Simulation summary

Calculations on titanium nitride (Ti$_{2}$N) (R$\bar{3}$m) (at the lattice parameters of Mo$_{2}$N) with PET-OMat-S (machine-learned potential) (remark: without LO-TO splitting) yield a highest Γ-point phonon frequency of 633 1/cm.
With DFT (r2SCAN), we obtain for Gd3MgAlS7 (P63) (remark: without LO-TO splitting) a highest Γ-point phonon frequency of 476 1/cm.
Calculations on intermetallic NbRh (Pm$\bar{3}$m) (at the lattice parameters of MnRh) with DFT (r2SCAN) (remark: without LO-TO splitting) yield a highest Γ-point phonon frequency of 155 1/cm.
Calculations on Mg4TeSe2S (P-4m2) with r²SCAN+rVV10 (remark: without LO-TO splitting) yield a highest Γ-point phonon frequency of 345 1/cm.
With MACE-MPA-0 (machine-learned potential), we obtain for intermetallic Co$_{2}$Ni$_{2}$Cu (R3m) (remark: without LO-TO splitting) a highest Γ-point phonon frequency of 260 1/cm.
With rVV10, we obtain for mercury oxide (HgO) (P3$_{2}$21) (biaxially strained by +1.5% in the (11$\bar{2}$0) plane) (remark: without LO-TO splitting) a highest Γ-point phonon frequency of 518 1/cm.
Calculations on intermetallic BaZnGa$_{2}$Mg (I$\bar{4}$m2) with SevenNet-0 (machine-learned potential) (remark: without LO-TO splitting) yield a highest Γ-point phonon frequency of 188 1/cm.
Calculations on Mg2Cd3S2Se3 (R3m) with PET-OMAD-S (machine-learned potential) (remark: without LO-TO splitting) yield a highest Γ-point phonon frequency of 353 1/cm.
With DFT (r2SCAN), we obtain for Mg3ZnSi2O8 (R-3m) (on the lattice of Mg3ZnGe2O8) (remark: without LO-TO splitting) a highest Γ-point phonon frequency of 774 1/cm.
With DFT (r2SCAN), we obtain for nickel cobalt sulfide (NiCo$_{5}$S$_{8}$) (F$\bar{4}$3m) (remark: without LO-TO splitting) a highest Γ-point phonon frequency of 387 1/cm.
Calculations on In$_{2}$Al$_{4}$P$_{5}$As (P3m1) with GFN1-xTB (tight binding) (remark: without LO-TO splitting) yield a highest Γ-point phonon frequency of 428 1/cm.
With r²SCAN+D3(BJ)-ATM, we obtain for gallium yttrium nitride (Ga$_{3}$YN$_{4}$) (R3m) (remark: without LO-TO splitting) a highest Γ-point phonon frequency of 745 1/cm.
With DFT (r2SCAN), we obtain for strontium copper oxide (SrCu$_{2}$O$_{2}$) (I4$_{1}$/amd) (remark: without LO-TO splitting) a highest Γ-point phonon frequency of 606 1/cm.
Calculations on BaCa$_{2}$SeO$_{6}$ (R$\bar{3}$) with hybrid DFT (HSE06) (remark: without LO-TO splitting) yield a highest Γ-point phonon frequency of 715 1/cm.
Calculations on L10 CoPt (P4/mmm) (+2% uniaxial strain along [001], other dimensions held) with MEAM (force field) (remark: without LO-TO splitting) yield a highest Γ-point phonon frequency of 209 1/cm.
With SevenNet-l3i5 (machine-learned potential), we obtain for barium gold germanide (BaAu$_{2}$Ge) (P6$_{3}$/mmc) (remark: without LO-TO splitting) a highest Γ-point phonon frequency of 117 1/cm.